{"formula": "PdNiIn2", "sg": "P4/mmm, tetragonal", "xc": "DFT-PBEsol", "mean ρ0 × λ over crystal directions [10⁻¹⁶ Ω m²]": 8.867, "basal-plane resistivity scaling figure of merit (ρ0λ) [10⁻¹⁶ Ω m²]": 8.538, "(ρλ)_c [10⁻¹⁶ Ω m²]": 9.606, "polycrystalline Poisson's ratio ν (Hill average)": 0.369, "polycrystalline longitudinal sound velocity [km s⁻¹]": 4.328, "shear sound speed (polycrystalline) [km s⁻¹]": 1.970}